Computed values

r²SCAN run on Rh2SnSiS2 in P-1, 4 + 4 superlattice finished: average distance d_avg from Si to the 4 nearest atoms = 2.444 Å